| Crystal | Space group | System | Method | Result |
|---|---|---|---|---|
| monoclinic FeRb$_{2}$O$_{3}$ | C2/c | double counting: following, kelvin: 600 | PBEsol+DMFT at 600 K | magnetic-ion contribution to the states at the poorer edge of the DMFT gap (0 if there is no gap or a wide band sets it) 38 % |
| KBa2CuO2Cl3 | P4/mmm | double counting: following, kelvin: 600 | PBEsol+DMFT at 600 K | magnetic-ion contribution to the states at the poorer edge of the DMFT gap (0 if there is no gap or a wide band sets it) 81 % |
| orthorhombic Co$_{3}$TeSe$_{2}$ | Pmmn | double counting: fixed, kelvin: 600 | PBEsol+DMFT at 600 K with a fixed double counting | magnetic-ion contribution to the states at the poorer edge of the DMFT gap (0 if there is no gap or a wide band sets it) 0.0 % |
| monoclinic CrI$_{2}$ (chromium(II) iodide) | C2/m | - | PBEsol+DMFT at 600 K | magnetic-ion contribution to the states at the poorer edge of the DMFT gap (0 if there is no gap or a wide band sets it) 56 %; DMFT lasting moment m averaged over the Cr sites 4.1 μB |
| rhombohedral MnSiB$_{2}$O$_{6}$ | R-3 | double counting: following, kelvin: 600 | PBEsol+DMFT at 600 K with no U on the anions | magnetic-ion contribution to the states at the poorer edge of the DMFT gap (0 if there is no gap or a wide band sets it) 13 % |
| Ni9Bi | P4/mmm | double counting: fixed, kelvin: 600 | PBEsol+DMFT at 600 K with a fixed double counting | magnetic-ion contribution to the states at the poorer edge of the DMFT gap (0 if there is no gap or a wide band sets it) 0.0 % |
| orthorhombic SnNi$_{9}$ | Cmmm | u: 7.8, double counting: fixed, kelvin: 600 | PBEsol+DMFT at 600 K with U = 7.8 eV and a fixed double counting | magnetic-ion contribution to the states at the poorer edge of the DMFT gap (0 if there is no gap or a wide band sets it) 0.0 % |
| rhombohedral Mn$_{3}$NiLi$_{2}$O$_{8}$ | R-3m | double counting: following, kelvin: 600 | PBEsol+DMFT at 600 K | magnetic-ion contribution to the states at the poorer edge of the DMFT gap (0 if there is no gap or a wide band sets it) 17 % |
| rhombohedral CoTeO$_{3}$ (cobalt tellurite) | R-3 | double counting: following, kelvin: 600 | PBEsol+DMFT at 600 K | magnetic-ion contribution to the states at the poorer edge of the DMFT gap (0 if there is no gap or a wide band sets it) 9 %; DMFT lasting moment m averaged over the Co sites 2.8 μB |
| tetragonal Sn$_{2}$Co$_{2}$Th | P4/nmm | - | PBEsol+DMFT at 600 K with a fixed double counting | magnetic-ion contribution to the states at the poorer edge of the DMFT gap (0 if there is no gap or a wide band sets it) 0.0 % |
| rhombohedral ordered CoRh$_{2}$Ga$_{0.5}$Al$_{0.5}$ | R-3m | u: 6.7, double counting: fixed, kelvin: 600 | PBEsol+DMFT at 600 K with U = 6.7 eV and a fixed double counting | magnetic-ion contribution to the states at the poorer edge of the DMFT gap (0 if there is no gap or a wide band sets it) 0.0 % |
| orthorhombic Co$_{2}$NaO$_{4}$ | Pmmn | double counting: following, kelvin: 600 | PBEsol+DMFT at 600 K | magnetic-ion contribution to the states at the poorer edge of the DMFT gap (0 if there is no gap or a wide band sets it) 0.0 % |
| o-lutetium manganite | - | double counting: following, kelvin: 600 | PBEsol+DMFT at 600 K | magnetic-ion contribution to the states at the poorer edge of the DMFT gap (0 if there is no gap or a wide band sets it) 66 %; DMFT lasting moment m averaged over the Mn sites 3.9 μB |
| tetragonal Ti$_{2}$MnO$_{4}$ | P4$_{1}$ | u: 5.9, double counting: following, kelvin: 600 | PBEsol+DMFT at 600 K with U = 5.9 eV | magnetic-ion contribution to the states at the poorer edge of the DMFT gap (0 if there is no gap or a wide band sets it) 0.0 % |
| cubic TcKO$_{3}$ | Pm-3m | double counting: following, kelvin: 600 | PBEsol+DMFT at 600 K | magnetic-ion contribution to the states at the poorer edge of the DMFT gap (0 if there is no gap or a wide band sets it) 0.0 % |
| cubic ZrFe$_{3}$N$_{4}$ | Pm-3m | double counting: following, kelvin: 600 | PBEsol+DMFT at 600 K | magnetic-ion contribution to the states at the poorer edge of the DMFT gap (0 if there is no gap or a wide band sets it) 0.0 % |
| cubic GaNbCo$_{2}$ | Fm-3m | double counting: fixed, kelvin: 600 | PBEsol+DMFT at 600 K with a fixed double counting | magnetic-ion contribution to the states at the poorer edge of the DMFT gap (0 if there is no gap or a wide band sets it) 0.0 % |
| monoclinic CrSrTeO$_{6}$ | Cc | double counting: following, kelvin: 1200 | PBEsol+DMFT at 1200 K | magnetic-ion contribution to the states at the poorer edge of the DMFT gap (0 if there is no gap or a wide band sets it) 0.0 % |
| NaNiCo2O6 | C2/m | double counting: following, kelvin: 600 | PBEsol+DMFT at 600 K | magnetic-ion contribution to the states at the poorer edge of the DMFT gap (0 if there is no gap or a wide band sets it) 0.0 % |
| orthorhombic LiFeO$_{2}$ (lithium iron(III) oxide) | Pmc2$_{1}$ | double counting: following, kelvin: 600 | PBEsol+DMFT at 600 K | magnetic-ion contribution to the states at the poorer edge of the DMFT gap (0 if there is no gap or a wide band sets it) 45 % |
| NiPd3Zn | I4mm | double counting: fixed, kelvin: 600 | PBEsol+DMFT at 600 K with a fixed double counting | magnetic-ion contribution to the states at the poorer edge of the DMFT gap (0 if there is no gap or a wide band sets it) 0.0 % |
| rhombohedral MnTlTe$_{2}$ | R-3m | double counting: fixed, kelvin: 600 | PBEsol+DMFT at 600 K with a fixed double counting | magnetic-ion contribution to the states at the poorer edge of the DMFT gap (0 if there is no gap or a wide band sets it) 0.0 % |
| CaMoO3 | Pnma | double counting: following, kelvin: 600 | PBEsol+DMFT at 600 K | magnetic-ion contribution to the states at the poorer edge of the DMFT gap (0 if there is no gap or a wide band sets it) 0.0 % |
| monoclinic CoSr$_{2}$O$_{3}$ | C2/m | double counting: following, kelvin: 600 | PBEsol+DMFT at 600 K | magnetic-ion contribution to the states at the poorer edge of the DMFT gap (0 if there is no gap or a wide band sets it) 38 %; DMFT lasting moment m averaged over the Co sites 2.8 μB |